DFT results

Crystal  Symmetry  Method  Result
ordered Cd$_{0.75}$Zn$_{0.25}$O  Cmmm, #65  HSE06 with spin–orbit coupling  intrinsic Seebeck coefficient along the a axis at 600 K -560 μV K⁻¹; intrinsic Seebeck coefficient along the a axis at 900 K -341 μV K⁻¹; S$_{b}$ (undoped, 600 K) -279 μV K⁻¹; S$_{b}$ (undoped, 900 K) -196 μV K⁻¹; undoped c-axis Seebeck coefficient at 600 K -550 μV K⁻¹; undoped c-axis Seebeck coefficient at 900 K -334 μV K⁻¹
Cu$_{2}$In$_{2}$SiS$_{6}$  C2, #5  r2SCAN meta-GGA  bulk modulus 58 GPa
Li4IBrCl2  Pmn21  r2SCAN+rVV10  shortest Li–Cl bond length 2.35 Å; shortest Li–Br bond length 2.49 Å; shortest Li–I bond length 2.72 Å
Sr$_{4}$HgSi  P2$_{1}$/m, #11  r2SCAN meta-GGA  average volume per atom 35.7 A^3/atom